Computed values

* TaNb2Si3C6 (P3m1, #156): DFT-r2SCAN phonon-limited in-plane resistivity ρ_ab at room temperature 82.83 micro-ohm cm, e-ph resistivity at room temperature (I ∥ c) 433.7 micro-ohm cm, electron-phonon interaction constant lambda 0.660, 300 K electron mean free path 2.634 nm